SrGe₂I₆ (C2/m, No. 12), ε_biax = +2% in the (001) plane
functional: r²SCAN
computed band gap: 2.44 eV

Sr3CuMnO6 (C2/c)
functional: r2SCAN+U
computed band gap: 2.04 eV

K5IBr4 (I4/mmm)
functional: r2SCAN+rVV10
computed band gap: 4.58 eV

Nb₂Pd₂GeSi (Pmc2₁, No. 26)
functional: r²SCAN
computed band gap: 0.00 eV

Sc₃MgAl (Cmcm, No. 63)
functional: r²SCAN
computed band gap: 0.00 eV

MgZnGe₂O₆ (C2/c, No. 15)
functional: HSE06
computed band gap: 4.39 eV

ZnIn₂SiN₄ (Pmn2₁, No. 31)
functional: DD-RSH-CAM with spin-orbit coupling
computed band gap: 2.63 eV

GeSiC (Ima2, No. 46), pressure: 6 GPa
functional: GFN1-xTB (tight binding)
remark: doubtful: it relaxed to a cell whose proportions differ from the given one's by over 8%
computed band gap: 0.00 eV